First-principles data

Calculations on O on N's site in ScGa7N8 [Cm] (site 2a at 0.76 0 0.65, in the growth that favours it most) with r2SCAN with HSE06 band edges yield a defect formation energy at mid-gap of 0.04 eV.

With r2SCAN with HSE06 band edges, we obtain for Lu on Sn's site in Lu2Sn2O7 [Fd-3m] (in the growth that favours it most) (remark: further charges may be stable) a defect formation energy at mid-gap of 1.16 eV.

With r2SCAN+rVV10 with HSE06 band edges, we obtain for a missing Se atom (V(Se)) in MgZnTeSe [R3m, No. 160] (in the growth that favours it most) a defect formation energy at mid-gap of 2.13 eV.

With r2SCAN+rVV10 with HSE06 band edges, we obtain for O vacancy in K5AgO2S [P4/mmm] (in the growth that favours it most) a defect formation energy at mid-gap of 1.28 eV.

With r2SCAN with HSE06 band edges, we obtain for a Sn interstitial (Sn(i)) in chalcopyrite BeSnAs2 (in the growth that favours it most) (remark: further charges may be stable) a defect formation energy at mid-gap of 4.24 eV.

With r2SCAN with HSE06 band edges, we obtain for interstitial H in AuOF [R-3] (in equilibrium with the phases into which the crystal would decompose) a defect formation energy at mid-gap of 0.87 eV.

Calculations on a missing O atom (V(O)) in La4Si2O7Se3 [I4_1/amd, No. 141] (site 16h at 0 0.03 0.17, in the growth that favours it most) with r2SCAN with HSE06 band edges (remark: further charges may be stable) yield a defect formation energy at mid-gap of 1.54 eV.

With r2SCAN+rVV10 with HSE06 band edges, we obtain for Sr-site Li (Li(Sr)) in strontium calcium telluride SrCa3Te4 [Cmmm, No. 65] (in the growth that favours it most) (remark: further charges may be stable) a defect formation energy at mid-gap of 0.05 eV.